Simulation summary

crystal  space group  method  remark  result
Cu3PtNi2  P3m1  DFT (LDA)  another spin order may be lower  magnetic moment 0.79 μB/formula unit
W$_8$ScN  P4/nmm, tetragonal  DFT (r2SCAN)  -  total magnetic moment 0.00 μB per formula unit
wüstite (iron monoxide)  -  PW91  other calculations of this phase find no net moment  magnetic moment 4.00 μB per formula unit
BePb$_6$I$_{14}$  R3, rhombohedral  r2SCAN+rVV10  -  net moment per formula unit 0.00 μB
Mg$_3$TeO$_6$ (magnesium orthotellurate)  R3, rhombohedral  DFT (r2SCAN)  -  magnetic moment 0.00 μB/formula unit
Ni$_9$GdSi$_4$  I4/mcm, tetragonal  DFT (r2SCAN)  the magnetic order is undecided  magnetic moment 7.3 μB/formula unit
CrLi$_2$OF$_5$  Cm, monoclinic  hybrid DFT (HSE06)  another spin order may be lower  magnetic moment 1.00 μB per formula unit
CrInO$_3$  R3c, rhombohedral  r2SCAN+U  -  net magnetic moment 3.0 μB per formula unit
CsGdHgTe3  Cmcm  r2SCAN+rVV10  -  magnetic moment 0.00 μB/formula unit
V$_3$H  C2/m, monoclinic  DFT (r2SCAN)  -  net magnetic moment 0.00 μB/formula unit
Ba4RhO6  I4/mmm  DFT (r2SCAN)  the magnetic order is undecided  total spin moment 1.07 μB per formula unit
orthorhombic strontium tin oxide  Pnma, orthorhombic  r2SCAN0  -  magnetic moment per formula unit 0.00 μB